Simulation summary

We ran r²SCAN on LaNi2BiSb (P4/nmm) and found that its unit cell volume (10 atoms) is 211.8 Å³.

When the potassium protactinium uranium sulfide K3PaU2S6 (C2/m, no. 12) is calculated with r2SCAN+rVV10, the cell volume is 625.2 Å³ and the number of formula units Z is 2.

We ran r2SCAN+D3(BJ) on the titanium niobium selenide TiNbSe4 (P-3m1, no. 164) and found that its cell volume V is 131.0 Å³ and its number of formula units Z is 1.

We ran PET-OMat-S (machine-learned potential) on intermetallic HfAg5 (P4/mmm, no. 123) and found that its volume of the unit cell is 110.5 Å³ and its number of formula units Z is 1.

We ran r2SCAN+rVV10 on the barium scandium bismuth arsenide Ba2Sc2Bi2As (I4/mmm, no. 139) and found that its cell volume V (14 atoms) is 462.4 Å³ and its volume per atom is 33.03 Å³.

We ran GGA-PBEsol on the palladium bismuth arsenide Pd4BiAs3 (Imm2, no. 44) and found that its cell volume is 287.9 Å³ and its number of atoms in the cell is 16.

When ordered Ba0.5Sr0.5Be2As2 (Cmmm, no. 65) is calculated with r²SCAN, the unit cell volume (20 atoms) is 383.6 Å³.

We ran r2SCAN+rVV10 on the lanthanum zinc carbide LaZn3C2 (P6/mmm, no. 191) and found that its conventional cell volume (6 atoms) is 81.39 Å³.

When the magnesium platinum vanadium oxide Mg5PtV12O36 (P-1, no. 2) is calculated with r²SCAN, the volume of the unit cell is 608.6 Å³ and the number of atoms in the cell is 54.

We ran MS0 on intermetallic Y2ZnIn (P4/mmm, no. 123) and found that its unit cell volume is 97.67 Å³ and its number of formula units Z is 1.

We ran r²SCAN on intermetallic Co2Pt8Be7Ga3 (Pmmm, no. 47) and found that its cell volume is 238.0 Å³ and its number of formula units Z is 1.

When intermetallic Li3Ag8 (C2/m, no. 12) is calculated with r²SCAN, the conventional cell volume (Z = 2) is 363.8 Å³.

When the barium copper bismuth sulfide BaCuBiS3 (P2_1/m, no. 11) is calculated with GGA-PBEsol, the unit cell volume is 292.8 Å³, the number of atoms in the cell is 12 and the volume per atom is 24.40 Å³.

We ran SG4 on BaAsF (Cmcm) and found that its unit-cell volume (Z = 4) is 277.5 Å³.

When Mg3Rh3Ga (I4mm) is calculated with LDA, the unit cell volume (14 atoms) is 205.2 Å³.

When Ca3Al2Ge2 (Immm) is calculated with r²SCAN, the unit cell volume (Z = 2) is 347.3 Å³ and the volume per atom is 24.81 Å³.

We ran rVV10 on SnSi3S4Te4 (P1, no. 1) and found that its conventional cell volume is 363.8 Å³ and its number of formula units Z is 1.

When α-MoB2 (P6/mmm, no. 191) is calculated with LDA, the volume of the unit cell (Z = 1) is 25.54 Å³.

We ran r²SCAN on the barium magnesium phosphide BaMg2P2 (I4/mmm, no. 139) and found that its conventional cell volume (Z = 2) is 241.4 Å³.

We ran PET-OMat-S (machine-learned potential) on Ge2Si11C (Imm2, no. 44) and found that its unit cell volume is 535.3 Å³ and its number of atoms in the cell is 28.

We ran r²SCAN on Sc6SbSe3 (P2_1/m, no. 11) and found that its volume of the conventional unit cell is 447.4 Å³ and its number of atoms in the cell is 20.

When intermetallic AuSn (P3m1, no. 156) is calculated with PET-OMAD-S (machine-learned potential), the unit cell volume is 284.0 Å³ and the number of formula units Z is 6.

We ran r2SCAN+rVV10 on CsMnAs (P4/nmm) and found that its cell volume V (6 atoms) is 169.6 Å³.

When intermetallic ReNi8 (I4/mmm, no. 139) is calculated with GGA-PBEsol, the volume of the unit cell (18 atoms) is 193.9 Å³.

We ran GGA-PBEsol on rocksalt MgSe and found that its unit cell volume is 161.8 Å³ and its number of atoms in the cell is 8.

We ran B3LYP on wurtzite ZnO (P63mc) and found that its cell volume (Z = 2) is 49.04 Å³ and its volume per atom is 12.26 Å³.

We ran GGA-PBEsol on Pd4Cu3Sn2 (C2/m) and found that its cell volume V (Z = 2) is 264.7 Å³.

When C6N4 (P2_1/c, no. 14) is calculated with r2SCAN+D3(BJ), the volume of the unit cell is 301.7 Å³ and the number of formula units Z is 2.

When rhombohedral ScF3 (R-3c, no. 167) is calculated with GGA-PBEsol, the unit cell volume (hexagonal axes, 24 atoms) is 389.9 Å³.

When H6Si2C2O3 (C2, no. 5) is calculated with r2SCAN+rVV10, the unit-cell volume (Z = 4) is 571.0 Å³ and the volume per atom is 10.98 Å³.

We ran GFN1-xTB (tight binding) on wurtzite GaAs (P6_3mc, no. 186) and found that its unit-cell volume (Z = 2) is 96.26 Å³ and its volume per atom is 24.06 Å³.

We ran r²SCAN on intermetallic CoNi2Ag3In6 (Pm, no. 6) and found that its unit cell volume (12 atoms) is 218.0 Å³ and its volume per atom is 18.16 Å³.